First-principles data

Al1 Ir1 Ru1 Ti1 (F-43m) was studied in r²SCAN, where its vibrational Helmholtz free energy at 50 K equals 44 meV per atom, its vibrational Helmholtz free energy at 100 K equals 42 meV per atom, its vibrational Helmholtz free energy at 200 K equals 30 meV per atom, its vibrational Helmholtz free energy at 298 K equals 8 meV per atom, its vibrational Helmholtz free energy at 600 K equals -99 meV per atom and its vibrational Helmholtz free energy at 1000 K equals -299 meV per atom. Within r²SCAN, Cr3 Mg2 Ni1 S8 (R-3m) is found to have a vibrational Helmholtz free energy at 50 K of 46 meV per atom, a vibrational Helmholtz free energy at 100 K of 44 meV per atom, a vibrational Helmholtz free energy at 200 K of 32 meV per atom, a vibrational Helmholtz free energy at 298 K of 11 meV per atom, a vibrational Helmholtz free energy at 600 K of -93 meV per atom and a vibrational Helmholtz free energy at 1000 K of -290 meV per atom. As1 Li1 O4 Rb2 (Cmc21) was studied in r²SCAN, where its vibrational Helmholtz free energy at 50 K equals 59 meV per atom, its vibrational Helmholtz free energy at 100 K equals 56 meV per atom, its vibrational Helmholtz free energy at 200 K equals 40 meV per atom, its vibrational Helmholtz free energy at 298 K equals 16 meV per atom, its vibrational Helmholtz free energy at 600 K equals -94 meV per atom and its vibrational Helmholtz free energy at 1000 K equals -296 meV per atom. TiIrZnAl (F-43m) was studied in r²SCAN, where its vibrational Helmholtz free energy at 50 K equals 37 meV per atom, its vibrational Helmholtz free energy at 100 K equals 34 meV per atom, its vibrational Helmholtz free energy at 200 K equals 17 meV per atom, its vibrational Helmholtz free energy at 298 K equals -10 meV per atom, its vibrational Helmholtz free energy at 600 K equals -134 meV per atom and its vibrational Helmholtz free energy at 1000 K equals -357 meV per atom. Ba1 Mn1 O6 Te1 (P312) was studied in r²SCAN+U, where its vibrational Helmholtz free energy at 50 K equals 71 meV per atom, its vibrational Helmholtz free energy at 100 K equals 69 meV per atom, its vibrational Helmholtz free energy at 200 K equals 60 meV per atom, its vibrational Helmholtz free energy at 298 K equals 44 meV per atom, its vibrational Helmholtz free energy at 600 K equals -41 meV per atom and its vibrational Helmholtz free energy at 1000 K equals -207 meV per atom. Within r²SCAN, Ba1 Nb2 O6 (Pbam) is found to have a vibrational Helmholtz free energy at 50 K of 63 meV per atom, a vibrational Helmholtz free energy at 100 K of 61 meV per atom, a vibrational Helmholtz free energy at 200 K of 51 meV per atom, a vibrational Helmholtz free energy at 298 K of 32 meV per atom, a vibrational Helmholtz free energy at 600 K of -61 meV per atom and a vibrational Helmholtz free energy at 1000 K of -241 meV per atom. Within r²SCAN, L12 MgAg3 is found to have a vibrational Helmholtz free energy at 50 K of 23 meV per atom, a vibrational Helmholtz free energy at 100 K of 17 meV per atom, a vibrational Helmholtz free energy at 200 K of -8 meV per atom, a vibrational Helmholtz free energy at 298 K of -45 meV per atom, a vibrational Helmholtz free energy at 600 K of -201 meV per atom and a vibrational Helmholtz free energy at 1000 K of -467 meV per atom. P1 Pr1 S4 (I41/acd) was studied in r²SCAN, where its vibrational Helmholtz free energy at 50 K equals 46 meV per atom, its vibrational Helmholtz free energy at 100 K equals 43 meV per atom, its vibrational Helmholtz free energy at 200 K equals 27 meV per atom, its vibrational Helmholtz free energy at 298 K equals 2 meV per atom, its vibrational Helmholtz free energy at 600 K equals -114 meV per atom and its vibrational Helmholtz free energy at 1000 K equals -326 meV per atom. Within r²SCAN, Cl1 Cu3 S3 Te1 (R3m) is found to have a vibrational Helmholtz free energy at 50 K of 30 meV per atom, a vibrational Helmholtz free energy at 100 K of 25 meV per atom, a vibrational Helmholtz free energy at 200 K of 4 meV per atom, a vibrational Helmholtz free energy at 298 K of -29 meV per atom, a vibrational Helmholtz free energy at 600 K of -171 meV per atom and a vibrational Helmholtz free energy at 1000 K of -418 meV per atom. Br2 Cu2 O5 Te2 (P-4) was studied in r²SCAN, where its vibrational Helmholtz free energy at 50 K equals 51 meV per atom, its vibrational Helmholtz free energy at 100 K equals 47 meV per atom, its vibrational Helmholtz free energy at 200 K equals 30 meV per atom, its vibrational Helmholtz free energy at 298 K equals 5 meV per atom, its vibrational Helmholtz free energy at 600 K equals -112 meV per atom and its vibrational Helmholtz free energy at 1000 K equals -323 meV per atom. Within r²SCAN, La3 Sn7 (Cmmm) is found to have a vibrational Helmholtz free energy at 50 K of 16 meV per atom, a vibrational Helmholtz free energy at 100 K of 7 meV per atom, a vibrational Helmholtz free energy at 200 K of -24 meV per atom, a vibrational Helmholtz free energy at 298 K of -68 meV per atom, a vibrational Helmholtz free energy at 600 K of -246 meV per atom and a vibrational Helmholtz free energy at 1000 K of -543 meV per atom. Within r²SCAN+rVV10, Ba6 O1 P3 (Cmc21) is found to have a vibrational Helmholtz free energy at 50 K of 22 meV per atom, a vibrational Helmholtz free energy at 100 K of 15 meV per atom, a vibrational Helmholtz free energy at 200 K of -13 meV per atom, a vibrational Helmholtz free energy at 298 K of -52 meV per atom, a vibrational Helmholtz free energy at 600 K of -216 meV per atom and a vibrational Helmholtz free energy at 1000 K of -493 meV per atom. Na1 O6 Os1 Pr2 (P21/c) was studied in r²SCAN, where its vibrational Helmholtz free energy at 50 K equals 59 meV per atom, its vibrational Helmholtz free energy at 100 K equals 57 meV per atom, its vibrational Helmholtz free energy at 200 K equals 47 meV per atom, its vibrational Helmholtz free energy at 298 K equals 28 meV per atom, its vibrational Helmholtz free energy at 600 K equals -67 meV per atom and its vibrational Helmholtz free energy at 1000 K equals -249 meV per atom. spinel Lu2MgSe4 was studied in r²SCAN+rVV10, where its vibrational Helmholtz free energy at 50 K equals 26 meV per atom, its vibrational Helmholtz free energy at 100 K equals 21 meV per atom, its vibrational Helmholtz free energy at 200 K equals -2 meV per atom, its vibrational Helmholtz free energy at 298 K equals -36 meV per atom, its vibrational Helmholtz free energy at 600 K equals -184 meV per atom and its vibrational Helmholtz free energy at 1000 K equals -439 meV per atom. perovskite TmVO3 was studied in r²SCAN+U, where its vibrational Helmholtz free energy at 50 K equals 65 meV per atom, its vibrational Helmholtz free energy at 100 K equals 64 meV per atom, its vibrational Helmholtz free energy at 200 K equals 55 meV per atom, its vibrational Helmholtz free energy at 298 K equals 39 meV per atom, its vibrational Helmholtz free energy at 600 K equals -47 meV per atom and its vibrational Helmholtz free energy at 1000 K equals -217 meV per atom. Within r²SCAN, B1 Fe1 (Cmcm) is found to have a vibrational Helmholtz free energy at 50 K of 77 meV per atom, a vibrational Helmholtz free energy at 100 K of 77 meV per atom, a vibrational Helmholtz free energy at 200 K of 71 meV per atom, a vibrational Helmholtz free energy at 298 K of 59 meV per atom, a vibrational Helmholtz free energy at 600 K of -13 meV per atom and a vibrational Helmholtz free energy at 1000 K of -161 meV per atom. alpha-quartz SiO2 (P3221) was studied in r²SCAN, where its vibrational Helmholtz free energy at 50 K equals 105 meV per atom, its vibrational Helmholtz free energy at 100 K equals 104 meV per atom, its vibrational Helmholtz free energy at 200 K equals 98 meV per atom, its vibrational Helmholtz free energy at 298 K equals 87 meV per atom, its vibrational Helmholtz free energy at 600 K equals 23 meV per atom and its vibrational Helmholtz free energy at 1000 K equals -111 meV per atom. Within r²SCAN, Ni1 Si2 Yb1 (Cmcm) is found to have a vibrational Helmholtz free energy at 50 K of 41 meV per atom, a vibrational Helmholtz free energy at 100 K of 38 meV per atom, a vibrational Helmholtz free energy at 200 K of 23 meV per atom, a vibrational Helmholtz free energy at 298 K of -2 meV per atom, a vibrational Helmholtz free energy at 600 K of -119 meV per atom and a vibrational Helmholtz free energy at 1000 K of -332 meV per atom. Within r²SCAN, spinel HgCr2S4 is found to have a vibrational Helmholtz free energy at 50 K of 43 meV per atom, a vibrational Helmholtz free energy at 100 K of 40 meV per atom, a vibrational Helmholtz free energy at 200 K of 25 meV per atom, a vibrational Helmholtz free energy at 298 K of 1 meV per atom, a vibrational Helmholtz free energy at 600 K of -113 meV per atom and a vibrational Helmholtz free energy at 1000 K of -323 meV per atom. Ag3 Na1 S2 (Fd-3m) was studied in r²SCAN, where its vibrational Helmholtz free energy at 50 K equals 21 meV per atom, its vibrational Helmholtz free energy at 100 K equals 12 meV per atom, its vibrational Helmholtz free energy at 200 K equals -19 meV per atom, its vibrational Helmholtz free energy at 298 K equals -61 meV per atom, its vibrational Helmholtz free energy at 600 K equals -234 meV per atom and its vibrational Helmholtz free energy at 1000 K equals -524 meV per atom. Within r²SCAN, Mo1 N3 Sr1 (P1) is found to have a vibrational Helmholtz free energy at 50 K of 70 meV per atom, a vibrational Helmholtz free energy at 100 K of 69 meV per atom, a vibrational Helmholtz free energy at 200 K of 59 meV per atom, a vibrational Helmholtz free energy at 298 K of 41 meV per atom, a vibrational Helmholtz free energy at 600 K of -47 meV per atom and a vibrational Helmholtz free energy at 1000 K of -219 meV per atom. Within r²SCAN, ordered Ba0.2Sr0.4Ca0.4F2 (I4/mmm) is found to have a vibrational Helmholtz free energy at 50 K of 41 meV per atom, a vibrational Helmholtz free energy at 100 K of 39 meV per atom, a vibrational Helmholtz free energy at 200 K of 26 meV per atom, a vibrational Helmholtz free energy at 298 K of 3 meV per atom, a vibrational Helmholtz free energy at 600 K of -109 meV per atom and a vibrational Helmholtz free energy at 1000 K of -317 meV per atom. Within r²SCAN, half-Heusler ScAuSn is found to have a vibrational Helmholtz free energy at 50 K of 27 meV per atom, a vibrational Helmholtz free energy at 100 K of 22 meV per atom, a vibrational Helmholtz free energy at 200 K of 0.0 meV per atom, a vibrational Helmholtz free energy at 298 K of -33 meV per atom, a vibrational Helmholtz free energy at 600 K of -177 meV per atom and a vibrational Helmholtz free energy at 1000 K of -428 meV per atom. Within r²SCAN+U, Ni2Si(P2O7)2 (C2/c) is found to have a vibrational Helmholtz free energy at 50 K of 99 meV per atom, a vibrational Helmholtz free energy at 100 K of 98 meV per atom, a vibrational Helmholtz free energy at 200 K of 91 meV per atom, a vibrational Helmholtz free energy at 298 K of 79 meV per atom, a vibrational Helmholtz free energy at 600 K of 10 meV per atom and a vibrational Helmholtz free energy at 1000 K of -131 meV per atom.